NaSr2ReO6 (P21/c) | r²SCAN | calculated E_g 2.61 eV
monoclinic BeB2C2 (Cc, #9) | HSE | calculated E_g 2.19 eV
NbNiGa (F-43m) | r2SCAN+rVV10 | calculated E_g 0.33 eV
trigonal SrMg2N2 (P-3m1, #164), [11-20] axis strained uniaxially by -0.8% | HSE06@PBE | calculated E_g 2.99 eV